According to r²SCAN, Cu2AsS4 (#121) has a ħω_p of 2.36 eV, an rms Fermi velocity ⟨v_F²⟩^(1/2) of 2.31 ×10⁵ m/s, a bulk resistivity × electron mean free path of 22.2 ×10⁻¹⁶ Ω m², an ω_p,min of 2.25 eV, an ω_p,max of 2.42 eV and a ρ_0λ along the best axis of 20.9 ×10⁻¹⁶ Ω m².